First-principles data

When a sheet of MoSSe (P63mc) (2 layers) is calculated with MACE-MPA-0+D3(BJ) (machine-learned potential), the cleavage energy is 0.56 J/m^2. When a sheet of CdTeMoO6 (P-421m, tetragonal) (2 ML) is calculated with r2SCAN+D3(BJ), the cleavage energy is 0.57 J/m^2. We ran r2SCAN+D3(BJ) on a sheet of Sb3GaSe4Te2 (Cm, monoclinic) (layer number N = 1) and found that its cleavage energy is 0.32 J/m^2. We ran PBE+D3(BJ) on a sheet of Sb2S3 (R-3m) (3 layers) and found that its cleavage energy is 0.36 J/m^2. We ran PET-MAD-S 1.6+D3(BJ) (machine-learned potential) on a sheet of Sb2Se3 (Pnma) (2 layers) and found that its cleavage energy is 0.43 J/m^2. We ran PBE+D3(BJ) on a sheet of 3R-molybdenum diselenide (2 ML) and found that its cleavage energy is 0.57 J/m^2. When a sheet of PbBrI (P3m1, trigonal) (3 ML) is calculated with DFT-LDA, the cleavage energy is 0.13 J/m^2. We ran PBE+D3(BJ) on a sheet of niobium oxide diiodide (C2, monoclinic) (layer number N = 1) and found that its cleavage energy is 0.29 J/m^2. When a sheet of lithium tetrachlorogallate (C2/m, monoclinic) (layer number N = 1) is calculated with PBE+D3(BJ), the cleavage energy is 0.20 J/m^2. We ran rev-vdW-DF2 on a sheet of orthorhombic germanium selenide (4 ML) and found that its cleavage energy is 0.49 J/m^2. We ran PBE+D3(BJ) on a sheet of CdI2-type hafnium diselenide (3 ML) and found that its cleavage energy is 0.46 J/m^2. When a sheet of PbSb2Te4 (R-3m, rhombohedral) (layer number N = 1) is calculated with r2SCAN+rVV10, the cleavage energy is 0.31 J/m^2. We ran PBE+D3(BJ) on a sheet of 1T-tantalum disulfide (P-3m1, trigonal) (layer number N = 1) and found that its cleavage energy is 0.58 J/m^2. We ran DFT-LDA on a sheet of ordered AlSe0.5S0.5 (R3m, rhombohedral) (2 ML) and found that its cleavage energy is 0.13 J/m^2. We ran CHGNet 0.3.0+D3(BJ) (machine-learned potential) on a sheet of BiSbTe3 (P21/m) (2 layers) and found that its cleavage energy is 0.37 J/m^2. We ran PBE+D4 on a sheet of ordered InTe0.5Se0.5 (R3m, rhombohedral) (2 ML) and found that its cleavage energy is 0.32 J/m^2. When a sheet of 1T-SnSSe (3 ML) is calculated with LDA (VWN) (remark: doubtful: it includes the strain energy of another functional's geometry), the cleavage energy is 0.21 J/m^2. When a sheet of PdTa2S3Se3 (Cm) (2 layers) is calculated with PBE+D3(BJ), the cleavage energy is 0.54 J/m^2. We ran PBE+D3(BJ) on a sheet of Sb4SSe2Te3 (Cm, monoclinic) (layer number N = 1) and found that its cleavage energy is 0.44 J/m^2. We ran PBE+D3(BJ) on a sheet of BiSbSeTe2 (C2/m, monoclinic) (2 ML) and found that its cleavage energy is 0.45 J/m^2. When a sheet of As2Sb2SeTe5 (Pm, monoclinic) (2 ML) is calculated with PET-OMat-S+D3(BJ) (machine-learned potential), the cleavage energy is 0.43 J/m^2. When a sheet of MoSeTe (P63mc, hexagonal) (layer number N = 1) is calculated with PET-OMAD-S+D3(BJ) (machine-learned potential), the cleavage energy is 1.01 J/m^2. When a sheet of copper(I) iodide (P3m1, trigonal) (2 ML) is calculated with DFT-LDA, the cleavage energy is 0.15 J/m^2. When a sheet of PdTaNbSe6 (Cm) (1 layer) is calculated with PBE+D3(BJ), the cleavage energy is 0.54 J/m^2.